Computed values

| compound | symmetry | method | result |
|---|---|---|---|
| Rb2PbPuO6 | R-3m, No. 166 | r2SCAN | electrons per atom (filled shells, Rb 4p) 5.9; band centre from the valence band top (filled shells, Rb 4p) -9.21 eV; electrons per atom (filled shells, Pb 6s) 1.4; band centre from the valence band top (filled shells, Pb 6s) -6.42 eV; electrons per atom (filled shells, Pb 6p) 0.9; band centre from the valence band top (filled shells, Pb 6p) -3.72 eV |
| Tl2BaTa2O7 | I4/mmm, No. 139 | r2SCAN | electrons per atom (filled shells, Ta 5d) 2.4; band centre from the valence band top (filled shells, Ta 5d) -3.95 eV; electrons per atom (filled shells, O 2p) 5.0; band centre from the valence band top (filled shells, O 2p) -2.49 eV |
| YRu4P12 | Im-3 | r2SCAN | electrons per atom (filled shells, Y 4d) 1.9; band centre from the Fermi level (filled shells, Y 4d) -3.85 eV; electrons per atom (filled shells, Ru 4d) 7.4; band centre from the Fermi level (filled shells, Ru 4d) -2.49 eV; electrons per atom (filled shells, P 3p) 3.4; band centre from the Fermi level (filled shells, P 3p) -3.98 eV |
| Ce2TiWN6 | P21/c | r2SCAN | electrons per atom (filled shells, Ce 5d) 1.5; band centre from the valence band top (filled shells, Ce 5d) -3.42 eV; electrons per atom (filled shells, Ce 4f) 1.0; band centre from the valence band top (filled shells, Ce 4f) -1.60 eV; electrons per atom (filled shells, Ti 3d) 2.1; band centre from the valence band top (filled shells, Ti 3d) -3.31 eV |
| La6ScZn5 | Cmmm, No. 65 | r2SCAN | electrons per atom (filled shells, Zn 3d) 9.9; band centre from the Fermi level (filled shells, Zn 3d) -7.15 eV |
| Bi4SiSe7 | P-3m1, No. 164 | r2SCAN+rVV10 | electrons per atom (filled shells, Bi 6s) 2.0; band centre from the valence band top (filled shells, Bi 6s) -10.59 eV; electrons per atom (filled shells, Bi 6p) 2.4; electrons per atom (filled shells, Si 3p) 1.9; electrons per atom (filled shells, Se 4p) 4.5; band centre from the valence band top (filled shells, Se 4p) -2.68 eV |
| C22H26CdCl2N6O12 | P-1, No. 2 | r2SCAN+rVV10 | electrons per atom (filled shells, N 2p) 3.7; band centre from the valence band top (filled shells, N 2p) -3.98 eV; electrons per atom (filled shells, H 1s) 0.6; band centre from the valence band top (filled shells, H 1s) -6.07 eV; electrons per atom (filled shells, Cd 4d) 10; band centre from the valence band top (filled shells, Cd 4d) -6.16 eV |
| YAgSnSe3 | Cmcm, No. 63 | r2SCAN | electrons per atom (filled shells, Ag 4d) 9.7; band centre from the valence band top (filled shells, Ag 4d) -4.20 eV; electrons per atom (filled shells, Y 4d) 1.8; electrons per atom (filled shells, Sn 5s) 1.9; band centre from the valence band top (filled shells, Sn 5s) -5.91 eV; electrons per atom (filled shells, Sn 5p) 1.5 |
| Pu2Ir3Zn | R-3m, No. 166 | r2SCAN | electrons per atom (filled shells, Zn 3d) 9.9; band centre from the Fermi level (filled shells, Zn 3d) -7.33 eV |
| Sr2CuAuSb2 | P-6m2, No. 187 | r2SCAN+rVV10 | electrons per atom (filled shells, Cu 3d) 9.9; band centre from the Fermi level (filled shells, Cu 3d) -3.38 eV; electrons per atom (filled shells, Au 5d) 9.8; band centre from the Fermi level (filled shells, Au 5d) -5.59 eV; electrons per atom (filled shells, Sb 5s) 1.7; band centre from the Fermi level (filled shells, Sb 5s) -10.20 eV |
| La2MnIr4Ga3 | P-4m2, No. 115 | r2SCAN | electrons per atom (filled shells, La 5d) 2.0; band centre from the Fermi level (filled shells, La 5d) -2.95 eV; electrons per atom (filled shells, La 4f) 0.2; band centre from the Fermi level (filled shells, La 4f) -2.03 eV; electrons per atom (filled shells, Mn 3d) 5.5; band centre from the Fermi level (filled shells, Mn 3d) -3.09 eV |
| Fr2RbGdF6 | Fm-3m, No. 225 | r2SCAN | electrons per atom (filled shells, F 2p) 5.7; band centre from the valence band top (filled shells, F 2p) -1.48 eV |
| Y6CN2S2 | C2/m, No. 12 | r2SCAN | electrons per atom (filled shells, S 3p) 4.6; band centre from the Fermi level (filled shells, S 3p) -5.21 eV |
| Bi5Al2O12 | C2/m, No. 12 | r2SCAN | electrons per atom (filled shells, Bi 6s) 1.6; band centre from the Fermi level (filled shells, Bi 6s) -8.52 eV; electrons per atom (filled shells, Bi 6p) 1.3; band centre from the Fermi level (filled shells, Bi 6p) -4.25 eV; electrons per atom (filled shells, Al 3p) 0.6; band centre from the Fermi level (filled shells, Al 3p) -4.05 eV |
| La2Ir2O7 | Fd-3m | r2SCAN | electrons per atom (filled shells, La 5d) 1.1; band centre from the Fermi level (filled shells, La 5d) -4.69 eV; electrons per atom (filled shells, La 4f) 0.2; band centre from the Fermi level (filled shells, La 4f) -3.59 eV; electrons per atom (filled shells, Ir 5d) 6.7; band centre from the Fermi level (filled shells, Ir 5d) -3.25 eV |
| Sc3CuAu2In3 | P-62m, No. 189 | r2SCAN | electrons per atom (filled shells, In 5s) 1.2; band centre from the Fermi level (filled shells, In 5s) -6.21 eV; electrons per atom (filled shells, In 5p) 2.6; band centre from the Fermi level (filled shells, In 5p) -3.08 eV |